Calculated properties

## GdS2 [P4/nmm]
GGA-PBE results
magnetic moment: 0.00 μB per formula unit

## HgCuTlTe₂ [Pnma]
r2SCAN+rVV10 results
magnetic moment per formula unit: 0.00 μB

## Pu₂KCl₇ [Cmmm]
r2SCAN+rVV10 results
magnetic moment: 0.00 μB/formula unit

## Ba2SrNb2As4 [P21/c]
r²SCAN results
magnetic moment: 0.00 μB/formula unit

## SnS₂ [P6₃/mmc]
r2SCAN+rVV10 results
net magnetic moment: 0.00 μB/formula unit

## Cs2SiB4O9 [C2]
r²SCAN results
total magnetic moment: 0.00 μB per formula unit

## GaVTe4 [P2/m]
GGA-PBE results
net magnetic moment: 0.00 μB per formula unit

## NbVPt4 [Pmmm]
r2SCAN+rVV10 results
net magnetic moment: 0.00 μB per formula unit

## Cd₂MgBi₂I₃Br₉ [P31m]
HSEsol results
total spin moment per formula unit: 0.00 μB

## HgNa₂SiTe₄ [I4̄2m]
HSE results
magnetic moment per formula unit: 0.00 μB

## CoZnCsF₆ [Imma]
PBE+U results
total magnetic moment: 0.00 μB per formula unit

## IrScSi₂ [Pnma]
r²SCAN results
total spin moment: 0.00 μB/formula unit

## Cu₄RbSe₃ [P4/mmm]
r²SCAN results
magnetic moment: 0.00 μB/formula unit

## Nb3In [Pm-3n]
GGA-PBE results
total magnetic moment: 0.00 μB/formula unit

## Bi₂Cd₂LiNa₃O [Immm]
r2SCAN+rVV10 results
magnetic moment per formula unit: 0.00 μB

## SnNiCo₂ [P4/mmm]
HSE results
remark: another spin order may be lower
net moment: 3.50 μB/formula unit